{"formula": "ordered Mg0.75Zn0.25Pt", "sg": "No. 139", "xc": "HSE06", "unit-cell volume (16 atoms) [Å³]": 242.2}
{"formula": "ZrPt2In intermetallic", "sg": "No. 47", "xc": "PBEsol", "unit cell volume (Z = 1) [Å³]": 72.53}
{"formula": "NaLiTe", "sg": "F-43m", "xc": "PET-MAD-S 1.6 (machine-learned potential)", "cell volume V (Z = 4) [Å³]": 331.7}
{"formula": "SnGeSi6", "sg": "No. 8", "xc": "optB86b-vdW", "volume of the conventional unit cell [Å³]": 356.2, "number of formula units Z": 2}